Formula; Theory; Remark; Cahill–Pohl κ_min at 300 K [W m-1 K-1]; High-temperature limit of the Cahill-Pohl minimum thermal conductivity [W m-1 K-1]; Speed of sound (longitudinal) [km/s]; Shear wave velocity [km/s]
glassy Ge39Te33Se28; r2SCAN+rVV10; "a learned potential made the glass; its conductivities tend to be high"; 0.29; 0.29; 2.42; 1.34
amorphous B54C46 at 1.868 g/cm³; r2SCAN+rVV10; a learned potential made the glass; 1.7; 2.8; 11.0; 6.31
glassy Sb35Ge15Se50; r2SCAN+rVV10; "a learned potential made the glass; its conductivities tend to be high"; 0.29; 0.29; 2.43; 1.32
glassy 37.6Al2O3–33.3Ta2O5–29.1HfO2 (mol%); r2SCAN+rVV10; a learned potential made the glass; 0.98; 1.1; 5.08; 2.73
amorphous Ge15Se67Te18; r2SCAN+rVV10; "a learned potential made the glass; its conductivities tend to be high"; 0.23; 0.23; 2.04; 1.10
glassy Ge19Te47S34; r2SCAN+rVV10; "a learned potential made the glass; its conductivities tend to be high"; 0.26; 0.27; 2.29; 1.27
glassy 53.6Ta2O5–20Nb2O5–18.2ZrO2–8.2Ga2O3 (mol%); r2SCAN+rVV10; a learned potential made the glass; 0.78; 0.84; 4.13; 2.33
glassy 86ZrO2–10.4HfO2–3.6Al2O3 (mol%); r2SCAN+rVV10; a learned potential made the glass; 1.1; 1.2; 5.94; 2.95
glassy 59SiO2–20.5Al2O3–20.5CaO (mol%); r2SCAN+rVV10; a learned potential made the glass; 1.1; 1.3; 6.09; 3.57